DFT results

crystal & space group & theory & result \\
\hline
Pd8Tl & I4/mmm & r2SCAN & cell volume (18 atoms) 281.9 Å³; volume per atom 15.66 Å³ \\
monoclinic MnCoBiSb$_3$ & Pm & SevenNet-l3i5 (machine-learned potential) & conventional cell volume (Z = 1) 134.9 Å³; volume per atom 22.48 Å³ \\
trigonal PdNi$_2$InSb & P3m1 & HISS+SOC & volume of the conventional unit cell (5 atoms) 80.30 Å³ \\
monoclinic AlPON$_2$ & Cc & r2SCAN & conventional cell volume (20 atoms) 244.4 Å³ \\
monoclinic PbCu$_2$F$_6$ & C2/m & r²SCAN+U & conventional cell volume (18 atoms) 260.8 Å³ \\
CsCl-type SiRu & Pm$\bar{3}$m & MACE-MPA-0 (machine-learned potential) & cell volume V (Z = 1) 25.23 Å³; volume per atom 12.61 Å³ \\
triclinic Cu$_2$CdGeSe$_2$S$_2$ & P1 & r²SCANh & unit cell volume (8 atoms) 171.3 Å³ \\
monoclinic BiAuOS & P2$_1$ & r2SCAN & cell volume (Z = 4) 344.2 Å³; volume per atom 21.51 Å³ \\
orthorhombic FeB$_2$ & Pnma & r2SCAN & conventional cell volume (12 atoms) 87.24 Å³ \\
tetragonal Hg$_2$STe & I$\bar{4}$2d & PBEsol & volume of the unit cell 475.8 Å³; number of formula units Z 4; volume per atom 29.74 Å³ \\
monoclinic GeSeS & P2$_1$/c & HSE06+D3 & cell volume V 1280 Å³; number of atoms in the cell 48 \\
NiFe & P4/mmm & PBEsol & cell volume V 64.38 Å³; number of formula units Z 3; volume per atom 10.73 Å³ \\